- Cu2GeTe2 in C2/c: r2SCAN+rVV10 quadrupole coupling size (Ge) 26.8 MHz, highest NQR line (Ge) 4.20 MHz
- MnBr2 in R-3m: r2SCAN+U+rVV10 quadrupole coupling size (Br) 24.3 MHz, highest NQR line (Br) 12.2 MHz
- NbMnB in P-62m: DFT (r2SCAN) quadrupole coupling size (Mn) 41.6 MHz, highest NQR line (Mn) 12.0 MHz
- KLi2As in Pmmn: DFT (r2SCAN) quadrupole coupling size (Li) 0.293 MHz, highest NQR line (Li) 0.146 MHz, field gradient Vzz (As) 6.33 ×10²¹ V/m², field gradient's asymmetry (As) 0.48, quadrupole coupling size (As) 47.6 MHz, highest NQR line (As) 24.7 MHz
- C4H10CuIN2 in C2/m: r2SCAN+rVV10 quadrupole coupling size (Cu) 28.3 MHz, highest NQR line (Cu) 16.1 MHz, field gradient Vzz (I) 25.5 ×10²¹ V/m², field gradient's asymmetry (I) 0.38, quadrupole coupling size (I) 425 MHz, highest NQR line (I) 124 MHz
- LaYCu2O2S2 in P4mm: DFT (r2SCAN) quadrupole coupling size (O) 0.918 MHz, highest NQR line (O) 0.268 MHz
- Hf2PdAl8 in P4/mmm: DFT (r2SCAN) quadrupole coupling size (Pd) 72.6 MHz, highest NQR line (Pd) 21.8 MHz
- La3NiSn3Ge2 in P-62m: DFT (r2SCAN) quadrupole coupling size (Ge) 73.7 MHz, highest NQR line (Ge) 12.3 MHz
- NbNiCu in P-6m2: DFT (r2SCAN) quadrupole coupling size (Ni) 4.52 MHz, highest NQR line (Ni) 2.26 MHz, field gradient Vzz (Cu) 3.72 ×10²¹ V/m², field gradient's asymmetry (Cu) 0.00, quadrupole coupling size (Cu) 19.8 MHz, highest NQR line (Cu) 9.88 MHz
- HfZr2Ni in Cmcm: DFT (r2SCAN) quadrupole coupling size (Zr) 17.5 MHz, highest NQR line (Zr) 5.19 MHz, field gradient Vzz (Ni) 6.20 ×10²¹ V/m², field gradient's asymmetry (Ni) 0.00, quadrupole coupling size (Ni) 24.3 MHz, highest NQR line (Ni) 12.1 MHz
- CrMoS4 in P-6m2: r2SCAN+rVV10 quadrupole coupling size (Mo) 3.97 MHz, highest NQR line (Mo) 1.19 MHz
- NiCl2·6H2O in C2/m: r2SCAN+U+rVV10 quadrupole coupling size (Cl) 12.6 MHz, highest NQR line (Cl) 6.29 MHz